Computed values

When trigonal VNbCB (P3m1, trigonal) is calculated with GGA-PBE, the unit-cell volume is 42.45 Å³, the number of atoms in the cell is 4 and the volume per atom is 10.61 Å³.
When orthorhombic Li₆TiSi₂O₉ (Cmc2₁, orthorhombic) is calculated with r²SCAN, the unit cell volume (72 atoms) is 733.0 Å³.
When Ta2AgCo3Ni2 (Cmmm) is calculated with r²SCAN, the unit cell volume is 202.3 Å³ and the number of formula units Z is 2.
We ran r2SCAN+U on monoclinic RbTlPuCl₆ (Cc, monoclinic) and found that its volume of the unit cell (Z = 4) is 1113 Å³.
We ran r²SCAN on tetragonal FeRu₃ (I4/mmm, tetragonal) (remark: not the ground state) and found that its volume of the conventional unit cell (8 atoms) is 105.7 Å³ and its volume per atom is 13.21 Å³.
When monoclinic Ba₂Cr₃CoAs₄ (C2/m, monoclinic) is calculated with r²SCAN, the unit cell volume (40 atoms) is 902.4 Å³ and the volume per atom is 22.56 Å³.
We ran GGA-PBE on tetragonal Al₂AsSb (P-4m2, tetragonal) and found that its volume of the unit cell is 107.5 Å³ and its number of formula units Z is 1.
We ran r2SCAN+rVV10 on tetragonal Sr₂CaCd₂Sb₂F₄ (I4/mmm, tetragonal) and found that its unit-cell volume (22 atoms) is 453.0 Å³.
When triclinic NiGe₂SiO₇ (P1, triclinic) is calculated with r2SCAN+U, the unit cell volume (Z = 1) is 115.4 Å³ and the volume per atom is 10.49 Å³.
We ran GGA-PBEsol on tetragonal Cs₂GaCl₅ (I4mm, tetragonal) and found that its conventional cell volume is 534.5 Å³ and its number of atoms in the cell is 16.
When trigonal Pt₃Pd₄Ge₄ (P3m1, trigonal) is calculated with GGA-PBEsol, the volume of the conventional unit cell is 178.1 Å³ and the number of formula units Z is 1.
We ran r²SCAN on kesterite-type Cu₂MnGeS₄ and found that its conventional cell volume (Z = 2) is 303.8 Å³.
We ran DFT-LDA on corundum-type gallium(III) oxide and found that its cell volume V (hexagonal axes, Z = 6) is 291.0 Å³.
We ran r²SCAN on tetragonal MgZrPd₂ (I4/mmm, tetragonal) and found that its conventional cell volume is 138.5 Å³, its number of atoms in the cell is 8 and its volume per atom is 17.31 Å³.
When Hf3ZrO8 (I-42m) is calculated with GGA-PBEsol, the unit cell volume (24 atoms) is 260.8 Å³ and the volume per atom is 10.87 Å³.
When SnGe (P63mc) is calculated with GGA-PBEsol, the volume of the conventional unit cell (4 atoms) is 114.2 Å³.
We ran r2SCAN+rVV10 on monoclinic LaYO₂(CN₂) (P2₁/c, monoclinic) and found that its unit-cell volume (Z = 4) is 382.5 Å³.
We ran r2SCAN+rVV10 on monoclinic Ta₃NbNi₂Si₄ (Cm, monoclinic) and found that its unit cell volume is 277.8 Å³ and its number of formula units Z is 2.
When rhombohedral Ge₂BiSbSe₅ (R3m, rhombohedral) is calculated with r2SCAN+rVV10, the unit cell volume (hexagonal axes, 27 atoms) is 703.8 Å³.
We ran r²SCAN on Ti6Sn2As (P-62m) and found that its volume of the conventional unit cell is 161.2 Å³ and its number of formula units Z is 1.
When cubic CdGdPd₂ (Fm-3m, cubic) is calculated with GGA-PBEsol, the volume of the unit cell (Z = 4) is 302.2 Å³.
When orthorhombic MgGa₂As₂ (Cmmm, orthorhombic) is calculated with DFT-LDA, the unit cell volume (10 atoms) is 195.4 Å³ and the volume per atom is 19.54 Å³.
When cubic Ti₃MoN₄ (Pm-3m, cubic) is calculated with HSE, the cell volume is 76.16 Å³ and the number of formula units Z is 1.
We ran HSE on hexagonal HfTi₂ (P6/mmm, hexagonal) and found that its conventional cell volume is 56.80 Å³, its number of atoms in the cell is 3 and its volume per atom is 18.93 Å³.
We ran r2SCAN+rVV10 on hexagonal NbVS₃ (P-6m2, hexagonal) and found that its conventional cell volume is 168.2 Å³ and its number of formula units Z is 2.
When rhombohedral ScBiO₃ (R32, rhombohedral) is calculated with GGA-PBEsol, the conventional cell volume (hexagonal axes, Z = 6) is 415.1 Å³ and the volume per atom is 13.84 Å³.
We ran GGA-PBE on tetragonal MnPtNi₆ (P4/mmm, tetragonal) and found that its unit cell volume is 94.71 Å³ and its number of formula units Z is 1.
We ran DFT-LDA on monoclinic Cu₂HgPbSSe₃ (Cm, monoclinic) and found that its unit-cell volume is 373.2 Å³ and its number of formula units Z is 2.
When In3PAs2 (Imm2) is calculated with r²SCAN, the unit cell volume (Z = 2) is 330.5 Å³.
We ran GGA-PBE on Sc6GaN7 (R-3m) and found that its unit cell volume (hexagonal axes) is 471.6 Å³, its number of formula units Z is 3 and its volume per atom is 11.23 Å³.
When Yb3SbIBr2 (P4/mmm) is calculated with r2SCAN+rVV10, the unit cell volume (Z = 1) is 224.1 Å³.
We ran PET-MAD-S 1.6 (machine-learned potential) on AgCuHgSiS4 (I-4) and found that its conventional cell volume (16 atoms) is 332.1 Å³.